First-principles data

According to DFT-LDA, orthorhombic potassium triniobate [Cmcm] (remark: the highest polar mode's) has an ω_TO(Γ) of 991 cm⁻¹.